Simulation summary

## tantalum monosulfide (P4/nmm, no. 129), (112) surface
r2SCAN+rVV10 results
work function: 4.09 eV

## D022 vanadium trialuminide (I4/mmm, no. 139), Hf_{V} center, 1-in-9 replacement
vdW-DF-C09 results
density of states within about 0.4 eV of the Fermi level: 0.311 states/eV per atom